| formula | symmetry | system | functional | remark | result |
|---|---|---|---|---|---|
| NbTeS4 | P-1 | - | r2SCAN+rVV10 | - | shortest S–S bond length 2.04 angstrom; distance between the nearest tellurium and sulfur atoms 2.45 angstrom; distance between the nearest niobium and sulfur atoms 2.56 angstrom |
| TiPdGeSi | Pmn2_1, orthorhombic | - | vdW-DF-cx | doubtful: it includes the strain energy of another functional's geometry | formation energy -0.46 eV/atom |
| ordered PbSe0.25S0.75 | R-3m, rhombohedral | - | r2SCAN+rVV10 | - | theoretical bandgap 0.57 eV |
| LiCrP2Se6 | C2 | - | r2SCAN+rVV10 | - | theoretical monolayer band gap 1.68 eV |
| a-HfSiO4 with a largely disordered La metal gate | - | - | r2SCAN with HSE06 band edges | a learned potential made the glass; doubtful | p-type SBH 5.12 eV |
| Cs2VBr2Cl4 | I4/mmm | - | r2SCAN+U+rVV10 shifted to the HSE06 gap | - | theoretical absorption onset relative to the band gap 0.41 eV; E_onset (direct absorption, α = 10/μm) 2.71 eV; direct optical absorption coefficient α at λ = 589 nm 0.00 per μm; ideal solar cell efficiency for a 0.5 μm thick absorber with direct absorption only 12.3 % |
| Ag3AsSe4(100) surface | Pmn2_1, orthorhombic | 15.9 Å slab | DFT-LDA | doubtful: it includes the strain energy of another functional's geometry | surface formation energy 0.34 J m-2 |
| Li3CuNp2S6 | C2/m, monoclinic | - | r2SCAN meta-GGA | - | net spin moment 0.00 μB per atom |